DFT results

crystal; space group; method; compression modulus [GPa]
rhombohedral BaV(BO₃)₂; R3̄, rhombohedral; r²SCAN+U; 107
Y2Cu2O5; Pna21; r²SCAN+U; 130
Y4CuAg3; P4/mmm; r2SCAN; 73
Sc3SiC; P4/mbm; r2SCAN; 114